The (100) surface plane of Au$_{3}$InSb$_{2}$ (Cmcm, orthorhombic) (sites: 1) was studied in RPA, on RPBE's structures (remark: relaxed again to a volume 8% larger than its try's), where its sulfur adsorption energy in the random phase approximation equals 0.04 eV.